Formula; Space group; Theory; Electronic specific-heat coefficient γ [mJ/(mol K²)]
RuCr3Nb2; #166; PBEsol+DMFT; 32.382